## W2N3 (space group R-3c, #167)
r2SCAN results
magnetic moment: 0.00 μB per formula unit

## PbHgCa (space group P6_3mc, #186)
r2SCAN results
magnetic moment: 0.00 μB/formula unit

## VTiNb2O8 (space group Cm, #8)
PBE results
remark: another spin order may be lower
net magnetic moment: 2.28 μB per formula unit

## Pd9CoHf2 (space group P4/mmm, #123)
BEEF-vdW results
remark: another spin order may be lower
magnetic moment per formula unit: 2.73 μB

## RuZr15O32 (space group P1, #1)
r2SCAN results
net moment per formula unit: 0.00 μB

## RaMn2O4 (space group Cmmm)
r2SCAN results
total magnetic moment: 0.00 μB/formula unit

## Mg3SnP2Se2 (space group P3m1)
r²SCAN+rVV10 results
magnetic moment per formula unit: 0.00 μB

## Nb2CuAsS2 (space group P-3m1, #164)
r2SCAN results
magnetic moment: 0.00 μB per formula unit

## La2O5 (space group C2/c, #15)
r2SCAN results
magnetic moment: 0.00 μB per formula unit

## Tl2NiVF6 (space group Fm-3m)
r²SCAN+U results
net magnetisation per formula unit: 5.0 μB

## CrCuO4 (space group Cmcm, #63)
r²SCAN+U+rVV10 results
magnetic moment: 0.00 μB/formula unit

## Ga2Zn2Ca3 (space group Immm, #71)
r2SCAN results
total spin moment per formula unit: 0.00 μB

## PdCoSrO6 (space group P-31m, #162)
PBEsol results
remark: doubtful: a missing or small moment may come from starting with too little spin, or none; another spin order may be lower
total magnetic moment per formula unit: 1.98 μB

## BiTaO4 (space group Pnna)
r²SCAN+rVV10 results
total spin moment per formula unit: 0.00 μB

## Ru3CeB2 (space group P6/mmm, #191)
r2SCAN results
net magnetisation per formula unit: 0.00 μB

## Re2CrMo6C9 (space group P-62m, #189)
r2SCAN results
net moment: 0.00 μB/formula unit

## Co21Zr2B6 (space group Fm-3m, #225)
r2SCAN results
magnetic moment: 27.46 μB/formula unit

## Zn2WMo2O8 (space group Cmc21)
HSE06 results
net magnetic moment: 0.00 μB/formula unit

## Sc2Mn3RuSi4 (space group C222)
PBEsol results
remark: doubtful: it relaxed to a cell whose proportions differ from the given one's by over 8%; another spin order may be lower
magnetic moment per formula unit: 6.02 μB

## Al2Ba (space group Fd-3m, #227)
r2SCAN results
net magnetic moment: 0.00 μB per formula unit

## CdMg2CuO4 (space group Pm)
PBEsol results
remark: another spin order may be lower
total magnetic moment: 1.00 μB/formula unit

## Ni3Pd (space group Fm-3m, #225)
PBEsol results
remark: another spin order may be lower
magnetic moment per formula unit: 2.03 μB

## MnMgSi (space group P4/nmm, #129)
HSE06 results
remark: doubtful: the result may owe much to the strain of another method's geometry; other calculations of this phase find no net moment
net magnetic moment: 3.25 μB per formula unit

## IrLi2As (space group F-43m, #216)
r2SCAN results
total magnetic moment: 0.00 μB/formula unit

## Na2Ta4O11 (space group R-3c)
r²SCANh results
magnetic moment per formula unit: 0.00 μB

## Bi2Mn2Ba (space group P-3m1, #164)
HSE06 results
remark: not the ground state
magnetic moment per formula unit: 9.99 μB

## InSbSe (space group Pbam, #55)
r2SCAN results
magnetic moment: 0.00 μB per formula unit

## Pd6ThLa (space group P4/mmm, #123)
r2SCAN results
magnetic moment per formula unit: 0.00 μB

## VTiSc2O6 (space group R3, #146)
HSE06 results
remark: not the ground state
total spin moment: 3.0 μB/formula unit

## VSe (space group Cmcm, #63)
RPBE results
total spin moment: 0.00 μB per formula unit

## Pd3Na2O4 (space group Immm, #71)
r2SCAN results
net magnetic moment: 0.00 μB per formula unit

## Mg2Ca2As3 (space group C2/m, #12)
r2SCAN results
total magnetic moment: 0.00 μB/formula unit